DFT results

With DFT-PBEsol, we obtain for CoPt2 (C2/m, No. 12) an a of 4.613 angstrom, a unit-cell edge length b of 8.179 angstrom, a cell length c of 2.692 angstrom, a density of 18.09 g/cc, an avg. NN distance r_NN of 2.641 angstrom and an average distance between Co and its 12 nearest neighbours of 2.681 angstrom. Calculations on the complex formed by Ca incorporated on the La sublattice and F incorporated on the O sublattice in rhombohedral LAO with DFT-HSE06 yield a net spin magnetic moment m_s at defect charge +1 of 1 μ_B and a net spin magnetic moment m_s at defect charge 0 of 0 μ_B. Calculations on AuSeO3 (P-1, No. 2) with BEEF-vdW (remark: doubtful: it relaxed to a cell whose proportions differ from the given one's by over 8%) yield a volume of 19.3 Å³/atom. With r²SCAN+U+rVV10, we obtain for K3Mn2Br3Cl4 (Immm, No. 71) an electron mass parallel to the b-axis of 0.58 m_e, an electron effective mass along the a axis of 0.67 m_e and an electron effective mass along c of 3.2 m_e. Calculations on La4C2Cl5 (Immm, No. 71) with r²SCAN+rVV10 yield a ΔE_f of -2.03 eV/atom. With r²SCAN+rVV10 with HSE06 band edges, we obtain for N incorporated on the Se sublattice in BaYAgSe3 (Cmcm, No. 63) (4c position, (x, y, z) = (0, 0.08, 0.25), growth chemical potentials minimizing the defect's E_form) a formation energy with the Fermi level at midgap of 2.86 eV. Calculations on Hf4SnC2Bi (P-6m2, No. 187) with DFT-r2SCAN yield a DOS at the Fermi level of 0.38 per eV per atom. With DFT-PBEsol, we obtain for CsTmO2 (R-3m) an electronic DOS in a window of about ±0.4 eV centered on the Fermi energy of 1.407 states/eV per atom, a spin polarization near the Fermi level of -99.73 % and a largest on-site spin moment of 1.770 μ_B. Calculations on BaZn2 (Imma, No. 74) with DFT-r2SCAN yield a closest Zn–Zn contact distance of 2.69 angstrom and a minimum Ba–Zn interatomic distance of 3.30 angstrom. With HSE06 + SOC, we obtain for valence-band holes in Au2SbS2 (C2/m, No. 12) a thermoelectric power (TEP) at 300 K with doping of 1e+18 per cubic centimetre of 515 μV/K, a thermoelectric power (TEP) at 300 K with doping of 1e+19 per cubic centimetre of 324 μV/K, a thermoelectric power (TEP) at 300 K with doping of 1e+20 per cubic centimetre of 175 μV/K and a thermoelectric power (TEP) at 300 K with doping of 1e+21 per cubic centimetre of 86 μV/K. Calculations on copper metavanadate (P-1, No. 2) (+1% [001] uniaxial strain) with SCAN+rVV10 yield a total magnetic moment per atom of 0.11 Bohr magnetons per atom. Calculations on ordered CuAlTe1.5S0.5 (C2, No. 5) with r²SCAN + SOC yield a σ/τ (undoped, 900 K) of 0.00077 ×10¹⁸ per Ω m s.